Measurements on Al3Ti (I4/mmm) find a formation enthalpy of -34 kcal/mol. Al3Ti (space group P63/mmc) was studied in BEEF-vdW, where its formation energy equals -0.33 eV per atom.

Ni4VZr4P4 (space group I4/m) was studied in r2SCAN meta-GGA, where its formation energy equals -1.10 eV per atom.

Ga4YBN6 (space group P3m1) was studied in SevenNet-l3i5 (machine-learned potential), where its formation energy equals -0.47 eV per atom.

Within r2SCAN+rVV10, RuCr2S5 (space group C2/c) is found to have a formation energy of -0.76 eV per atom.

Within HSE06 hybrid DFT, GaZnNb4C2 (space group P-6m2) is found to have a formation energy of -0.59 eV per atom.

Within r2SCAN meta-GGA, HgLaRb2F8 (space group P-1) is found to have a formation energy of -2.91 eV per atom.

Within r2SCAN meta-GGA, Ga6FeY4Ge6 (space group Im-3m) is found to have a formation energy of -0.46 eV per atom.

BaFe2O3(OH)2·9H2O (space group P-1) was studied in r2SCAN+U+rVV10, where its formation energy equals -1.27 eV per atom.

Within r2SCAN meta-GGA, ScTmO2Te (space group P21/m) is found to have a formation energy of -3.20 eV per atom.

Y3NiLiCuAl3 (space group P-62c) was studied in optPBE-vdW (remark: doubtful: it includes the strain energy of another functional's geometry), where its formation energy equals -0.43 eV per atom.

Within r2SCAN meta-GGA, Li2MgNb4O8 (space group P2/m) is found to have a formation energy of -2.67 eV per atom.

Ga3Zn2Sr2 (space group C2/m) was studied in r2SCAN meta-GGA, where its formation energy equals -0.36 eV per atom.

VTiO4 (space group I-4m2) was studied in MS0, where its formation energy equals -2.92 eV per atom.

Within r2SCAN+U+rVV10, Cs2InTiCl6 (space group Immm) is found to have a formation energy of -1.92 eV per atom.

ZnPd3 (space group P63/mmc) was studied in r2SCAN meta-GGA, where its formation energy equals -0.32 eV per atom.

Within r2SCAN meta-GGA, Mg6Ge2Si (space group Immm) is found to have a formation energy of -0.30 eV per atom.